Simulation summary

We ran r2SCAN meta-GGA on CrIr2 (space group Pnma) and found that its (ρλ)_max (worst transport axis) is 29.1 ×10⁻¹⁶ Ω m².